Simulation summary

With r2SCAN with HSE06 band edges, we obtain for a missing Mg atom in H13 Li1 Mg4 Os2 (P6_3/mmc) (4e (0, 0, 0.15), μ_i from equilibrium with the host's decomposition phases) (remark: further charges may be stable) a formation energy (charge +2, Fermi level at VBM) of -0.63 eV, a formation energy (charge +1, Fermi level at VBM) of 1.23 eV, a formation energy (charge 0, Fermi level at VBM) of 2.56 eV and a formation energy (charge -2, Fermi level at VBM) of 7.86 eV. With r2SCAN with HSE06 band edges, we obtain for H in an interstitial position in Ca5 Ga6 O14 (Cmc2_1) (optimal growth conditions for forming the defect) a formation energy (charge +1, Fermi level at VBM) of -2.45 eV and a formation energy (charge -1, Fermi level at VBM) of 5.64 eV. Calculations on Si on Ge's site in BaGe2 (Pnma) (site 8d at 0.19 0.06 0.65, in the growth that favours it most) with r2SCAN with HSE06 band edges yield a formation energy (charge 0, Fermi level at VBM) of 0.07 eV. Calculations on N substituting for Sn in Ga4 Sb2 Se1 Sn1 (I-42m) (optimal growth conditions for forming the defect) with r2SCAN+rVV10 with HSE06 band edges yield a formation energy (charge +1, Fermi level at VBM) of 2.49 eV. Calculations on interstitial N in Al1 N2 Sc1 (Pmc2_1) (optimal growth conditions for forming the defect) with r2SCAN with HSE06 band edges yield a formation energy (charge -3, Fermi level at VBM) of 11.82 eV. Calculations on O vacancy in PoO2 (Fm-3m) (in the growth that favours it most) with r2SCAN with HSE06 band edges yield a formation energy (charge +2, Fermi level at VBM) of -2.81 eV and a formation energy (charge 0, Fermi level at VBM) of 1.73 eV. Calculations on H in an interstitial position in Be1 Te4 Zn3 (P-43m) (optimal growth conditions for forming the defect) with r2SCAN+rVV10 with HSE06 band edges yield a formation energy (charge +1, Fermi level at VBM) of 1.34 eV and a formation energy (charge -1, Fermi level at VBM) of 3.00 eV. Calculations on Cl on O's site in Mg2ZnO3 (P-3m1) (site 2d at 1/3 2/3 0.83, in the growth that favours it most) with r2SCAN with HSE06 band edges yield a formation energy (charge +1, Fermi level at VBM) of -0.35 eV and a formation energy (charge 0, Fermi level at VBM) of 4.59 eV.